DFT results

formula; symmetry; functional; result
tetragonal Ir3MnLa2As4; P-4m2, #115; DFT (r2SCAN); "La 5d PDOS at EF (states/eV/La atom) 0.31; La 4f PDOS at EF (states/eV/La atom) 0.085; Mn 3d PDOS at EF (states/eV/Mn atom) 0.42; Ir 5d PDOS at EF (states/eV/Ir atom) 0.44; As 4s PDOS at EF (states/eV/As atom) 0.035; As 4p PDOS at EF (states/eV/As atom) 0.22"
triclinic Al2InB28; P1, #1; DFT (r2SCAN); "In 5s PDOS at EF (states/eV/In atom) 0.53; In 5p PDOS at EF (states/eV/In atom) 0.035; Al 3p PDOS at EF (states/eV/Al atom) 0.034; B 2p PDOS at EF (states/eV/B atom) 0.025"
tetragonal CuNi2W; P4/mmm, #123; DFT (r2SCAN); "W 5d PDOS at EF (states/eV/W atom) 0.63; Ni 3d PDOS at EF (states/eV/Ni atom) 0.55; Cu 3d PDOS at EF (states/eV/Cu atom) 0.10"
orthorhombic PdNi; Pmma, #51; DFT (r2SCAN); "Ni 3d PDOS at EF (states/eV/Ni atom) 1.04; Pd 4d PDOS at EF (states/eV/Pd atom) 0.48"
tetragonal AlAuLa2; P4/mmm, #123; DFT (r2SCAN); "La 5d PDOS at EF (states/eV/La atom) 0.98; La 4f PDOS at EF (states/eV/La atom) 0.10; Au 5d PDOS at EF (states/eV/Au atom) 0.12; Al 3p PDOS at EF (states/eV/Al atom) 0.51"
tetragonal Bi2InZr2; P4/mbm, #127; r2SCAN+rVV10; "Zr 4d PDOS at EF (states/eV/Zr atom) 0.89; In 5s PDOS at EF (states/eV/In atom) 0.014; In 5p PDOS at EF (states/eV/In atom) 0.48; Bi 6s PDOS at EF (states/eV/Bi atom) 0.014; Bi 6p PDOS at EF (states/eV/Bi atom) 0.16"
orthorhombic Cu11Y3; Immm, #71; DFT (r2SCAN); "Y 4d PDOS at EF (states/eV/Y atom) 0.92; Cu 3d PDOS at EF (states/eV/Cu atom) 0.090"
Sc5Pd2Bi; I4/mcm; DFT (r2SCAN); "Sc 3d PDOS at EF (states/eV/Sc atom) 0.80; Pd 4d PDOS at EF (states/eV/Pd atom) 0.085; Bi 6s PDOS at EF (states/eV/Bi atom) 0.010; Bi 6p PDOS at EF (states/eV/Bi atom) 0.092"
Ta2NbMo2; C2/m; DFT (r2SCAN); "Ta 5d PDOS at EF (states/eV/Ta atom) 0.75; Nb 4d PDOS at EF (states/eV/Nb atom) 0.69; Mo 4d PDOS at EF (states/eV/Mo atom) 0.42"
orthorhombic Sr8As2P3; Cmmm, #65; r2SCAN+rVV10; "Sr 4d PDOS at EF (states/eV/Sr atom) 0.21; As 4s PDOS at EF (states/eV/As atom) 0.011; As 4p PDOS at EF (states/eV/As atom) 0.080; P 3p PDOS at EF (states/eV/P atom) 0.051"
tetragonal Pt5Nb4Mg; P4/mmm, #123; DFT (r2SCAN); "Nb 4d PDOS at EF (states/eV/Nb atom) 0.59; Pt 5d PDOS at EF (states/eV/Pt atom) 0.23"
tetragonal Co8Sc; I4/mmm, #139; DFT (r2SCAN); "Sc 3d PDOS at EF (states/eV/Sc atom) 0.24; Co 3d PDOS at EF (states/eV/Co atom) 0.44"
YRhPtAu; Pmmm; DFT (r2SCAN); "Y 4d PDOS at EF (states/eV/Y atom) 0.31; Rh 4d PDOS at EF (states/eV/Rh atom) 1.09; Pt 5d PDOS at EF (states/eV/Pt atom) 0.34; Au 5d PDOS at EF (states/eV/Au atom) 0.17"
monoclinic BaK5I6; C2/m, #12; r2SCAN+rVV10; "Ba 5d PDOS at EF (states/eV/Ba atom) 2.93; I 5p PDOS at EF (states/eV/I atom) 0.029"
La2Au3Zn2; Cmcm; DFT (r2SCAN); "La 5d PDOS at EF (states/eV/La atom) 1.09; La 4f PDOS at EF (states/eV/La atom) 0.14; Au 5d PDOS at EF (states/eV/Au atom) 0.056; Zn 3d PDOS at EF (states/eV/Zn atom) 0.007"
tetragonal AlPd4Mn3; I4/mmm, #139; DFT (r2SCAN); "Mn 3d PDOS at EF (states/eV/Mn atom) 0.24; Pd 4d PDOS at EF (states/eV/Pd atom) 0.11; Al 3p PDOS at EF (states/eV/Al atom) 0.43"